First-principles data

| Compound | Symmetry | System | Functional | Remark | Result | expt. |
|---|---|---|---|---|---|---|
| Mg14MnSn | Amm2 | - | r²SCAN | - | electronic density of states N(EF) with SO coupling 0.37 per eV per atom | - |
| Ga4In3P5As2 | R3m | (0001) biaxial strain, ε = -3% | r²SCAN | - | out-of-plane strain ε⊥ for the (0001) orientation 1.490 % | - |
| BaDy2O4 | Pnma | - | r²SCAN | - | square root of the per-axis mean-square displacement (MSD) of Ba at 298 K 0.079 Å; square root of the per-axis mean-square displacement (MSD) of Dy at 298 K 0.065 Å; square root of the per-axis mean-square displacement (MSD) of O at 298 K 0.081 Å | - |
| Cd2GeSiAs4 | I-4 | vacant Si site (Va(Si)) | r2SCAN+rVV10 with HSE06 band edges | further charges may be stable | zero-phonon transition energy for hole capture by the q = -2 defect 0.79 eV; relaxation energy E_rel (hole capture, initial charge -2) 0.32 eV; mean phonon energy ħω for hole capture at q = -2 13 meV; lower limit of the Huang-Rhys parameter for hole capture at q = -2 24.2; classical barrier height Eb for nonradiative h⁺ capture at q = -2 0.17 eV; Eem (radiative h⁺ capture, initial charge -2) 0.47 eV | - |
| NdAlO3 | I4/mcm | interstitial Li atom (Li(i)) | the study of a defect (r2SCAN, against HSE06's band edges) | - | defect formation energy (DFE) with EF at the center of the band gap, under defect-favoring growth conditions 1.28 eV; mid-gap formation enthalpy ΔHf of the Li interstitial (Δμ_Li = 0 relative to the element) 1.02 eV | - |
| Cs5Ce2F12 | C2/m | - | r2SCAN+U | - | partial DOS of Ce 5d states at EF per eV and Ce atom 0.001; partial DOS of Ce 4f states at EF per eV and Ce atom 5.05; partial DOS of F 2p states at EF per eV and F atom 0.014 | - |
| Mg5Hg3 | P6_3/mcm | - | r²SCAN | - | calculated band gap 0.00 eV | band gap = 0 eV (hP16 (Mn5Si3 type), a metal, no gap) |
| Sr3V2O8(01-18) | R-3m | - | r²SCAN | - | surface energy per unit area 0.81 J m-2 | - |
| LaRhPdSi2 | I-4m2 | - | r²SCAN | - | bulk modulus K 127 GPa | - |
| Zr3ZnO | Cmcm | - | r²SCAN | - | single-crystal elastic constant C44 65.2 GPa; single-crystal elastic constant C55 91.9 GPa; single-crystal elastic constant C66 120 GPa | - |
| SrLaAgS3 | Cmcm | - | r2SCAN+rVV10 | - | calculated band gap 2.23 eV | - |
| TiMo | Fd-3m | - | PBEsol | - | N(E) within ~0.2 eV of EF 1.557 states/eV per atom; G_VRH 49.53 GPa; modulus of elasticity (Hill average) 136.6 GPa; elastic constant C11 272.1 GPa; elastic constant C12 146.8 GPa; elastic constant C44 42.30 GPa | - |
| Rb2Pd3P2 | C2 | - | r2SCAN+rVV10 | - | ΔEf -0.52 eV per atom | - |
| MgHgNiF6 | P-31c | - | r2SCAN+U shifted to the HSE06 gap | - | static index of refraction (electronic only) 1.57; high-frequency dielectric constant ε∞ 2.46; 589 nm refractive index 1.59; optical birefringence (λ → ∞) 0.005; Δn(589 nm) 0.005; Vd 42 | - |
| GaCr3TiSe8 | R3m | temperature: 600 K | r²SCAN | - | frequency ω at which the normalized cumulative κL reaches 50% 41 cm-1; frequency ω at which the normalized cumulative κL reaches 90% 76 cm-1 | - |
| HfZr6TaN8 | Fm-3m | - | PBEsol | - | V/N 11.6 Å3/atom | - |
| CaGeF6 | R-3m | - | HSE06+BSE | - | ground-state direct-exciton binding energy 1.937 eV; n at 589 nm including e–h interaction 1.566 | - |
| RuC4O4 | Ibam | P on the O site (P(O)) (site 1 of 2), 1-in-16 replacement | LDA | doubtful: it includes the strain energy of another functional's geometry | substitutional energy 5.47 eV | - |
| Tl5PuTe4 | C2/m | - | r2SCAN+rVV10 shifted to the HSE06 gap | - | n(589 nm) at 42° from c 4.31; refractive index at 589 nm for light polarized at 22° to b 4.49; index of refraction at 589 nm along a principal axis tilted 29° from a 4.48 | - |
| CaCd2P2 | P-3m1 | - | r2SCAN shifted to the HSE06 gap | - | calculated optical absorption onset relative to Eg 0.06 eV; photon energy at which the direct absorption coefficient reaches 10 μm⁻¹ 2.46 eV; α_dir(589 nm) 5.6 per μm; theoretical maximum power conversion efficiency of a 0.5 μm thick solar cell from direct absorption 28.1 % | - |
| Ge4Si7C | P3m1 | +0.75% biaxial strain in the (0001) plane | PET-MAD-S 1.6 (machine-learned potential) | - | V/N 19.5 Å3/atom | - |
| HfTa2V3C3 | P3m1 | - | PET-OMat-S (machine-learned potential) | - | minimum optical phonon frequency ω_min at the Γ point (imaginary modes negative) 44.73 cm-1 | - |
| ScIrCoGa | F-43m | - | HSE06 | - | calculated band gap 0.00 eV | - |
| SrH2(001) on ZrSe2(0001) | - | - | r2SCAN+rVV10 | - | interface separation energy 0.46 J m-2; closest atomic contact across the interface 3.14 Å; interfacial dipole -0.71 eV | - |
| Ti5Ga4 | P6_3/mcm | - | r²SCAN | - | pressure coefficient dω/dp of the highest optical phonon 3.5 cm-1/GPa; Grüneisen parameter of the highest-frequency mode 1.28; minimum of −∂ln ωi/∂ln V over modes with ωi ≥ 50 cm-1 -0.4; bulk modulus 118 GPa | - |
| CaY2Rh9 | R-3m | - | r²SCAN | - | ratio of absorption cross-section to particle volume for a small sphere suspended in water at wavelengths of 400 to 700 nm 13 μm²/μm³; ratio of absorption cross-section to particle volume for a small sphere suspended in water at wavelengths of 700 to 1350 nm 3.4 μm²/μm³ | - |
| Fe3O4 | Fd-3m | pressurized to 5 GPa | r²SCAN | doubtful | minimum optical phonon frequency ω_min at the Γ point (imaginary modes negative) 134.6 cm-1 | - |
| CuPdF4 | P2_1/c | - | r2SCAN+rVV10 | - | specific isochoric heat capacity cv at T = 298 K 0.511 J/(g K) | - |
| Na3LiMn2O6 | C2/m | - | r2SCAN+U | - | B/G ratio 1.40; longitudinal wave velocity 7.66 km s⁻¹; transverse acoustic velocity 4.63 km s⁻¹; Debye-averaged speed of sound 5.12 km s⁻¹; Debye temperature 714 K; κ_min 2.1 W/mK | - |
| AgBiSCl2 | Cmcm | N on the S site (N(S)), under the most favorable growth conditions for the defect | r2SCAN with HSE06 band edges | - | defect formation energy E^f for a mid-gap Fermi level 2.93 eV | - |
| Ac3Cu2AlO9 | P-3m1 | - | r²SCAN | - | n-type DOS effective mass 1.8 m₀; 300 K effective density of conduction-band states NC 5.8e+19 cm^-3; energy separation to the next conduction band of the same spin 0.74 eV; hole mass 2.1 m₀; hole density-of-states effective mass 6.4 m₀; effective density of states for holes at room temperature 4e+20 cm^-3 | - |
| TlFe2Se2 | Cmcm | - | r²SCAN | - | single-crystal elastic constant C44 18.4 GPa; single-crystal elastic constant C55 20.5 GPa; single-crystal elastic constant C66 15.9 GPa | - |